Ba3CaGe2 (Ibam)
functional: r2SCAN with spin–orbit coupling
remark: The undoped crystal's own electrons and holes change the coefficient by 10 μV/K or more up to 10¹⁸ per cm³ at 300 K, up to 10¹⁹ at 600 K and up to 10²⁰ at 900 K, and the second set's often at heavier doping and lower temperature too. Those values, of which some even have their sign reversed, hang on the gap, and on giving electrons and holes the same relaxation time. r2SCAN usually makes a gap too narrow. HSE06 gives these bands a gap of 0.33 eV
undoped Seebeck coefficient with scattering by density of states (300 K): -237 μV/K
undoped Seebeck coefficient with scattering by density of states (600 K): -149 μV/K
undoped Seebeck coefficient with scattering by density of states (900 K): -110 μV/K

AlRuFeTa (F4̄3m, cubic)
functional: r²SCAN
mean electronic permittivity: 27.93

Tb3Ga5O12 (Ia-3d)
functional: r²SCAN
shear modulus: 90.4 GPa
Young's modulus: 232 GPa
Poisson ratio: 0.28
density: 7.26 g/cm³
hydrostatic bulk modulus: 179 GPa
universal anisotropy index: 0.01
measured: density 7.13 g/cm³ (theoretical density)

NbTaHf₂C₄ (I4/mmm, tetragonal)
functional: RPA@r2SCAN
energy of formation: -0.88 eV per atom